Within r2SCAN meta-GGA, Ga8La3Mg3 (Immm, No. 71) is found to have a states at the Fermi level of 0.38 per eV per atom.
Within DFT (PBEsol), MgRuSc2 (P4/mmm, No. 123) (P = 1.5 GPa) is found to have a lowest optical phonon at the zone centre (negative if imaginary) of 138.5 cm⁻¹.
amorphous Ga0.29Sn0.28In0.22Zn0.21O1.535 was studied in r2SCAN with HSE06's shift (remark: a learned potential made the glass), where its refractive index at 633 nm equals 2.033.
NiRuSn2Ta2 (I-42d, No. 122) was studied in HSE06 + spin-orbit coupling, where its undoped Seebeck coefficient (a, 600 K) equals -199 μV/K, its undoped Seebeck coefficient (a, 900 K) equals -186 μV/K and its undoped Seebeck coefficient (c, 900 K) equals -27 μV/K.
Ni2Y3 (R-3, No. 148) was studied in r2SCAN meta-GGA, where its width of hyperbolic range equals 0.00 eV and its mean interband ε2 from 800 to 2500 nm equals 41.
Within r2SCAN+rVV10, CsKSb2Sn2 (P3m1, No. 156) is found to have a mean Bader charge (Cs) of 0.69 e, a mean Bader charge (K) of 0.76 e, a mean Bader charge (Sn) of -0.01 e and a mean Bader charge (Sb) of -0.72 e.
The (210) surface of MgO (Fm-3m) (ending in half a plane of MgO over MgO) was studied in r2SCAN meta-GGA, where its outer atoms move out from slab middle (Mg) equals -0.05 Å and its outer atoms move out from slab middle (O) equals 0.03 Å.
SrAg2SnSeS3 (P1) was studied in r2SCAN+rVV10, where its distance to the next valence band equals 1.92 eV.
Within r2SCAN meta-GGA, Rb2ScInO4 (P-3m1) is found to have an energy above hull of 4 meV/atom, a cohesive energy of 4.74 eV/atom and a density of 5.44 g/cm³.
Within DFT (PBEsol), PbSnTe2 (P4/mmm, No. 123) is found to have a volume of 32.3 Å³/atom.
AgS3ScSr (Cmcm, No. 63) was studied in HSE06 hybrid DFT, where its formation energy equals -1.66 eV/atom.
Within r2SCAN+rVV10, Bi2Se2Te (R3m, No. 160) is found to have a bulk modulus of 32 GPa.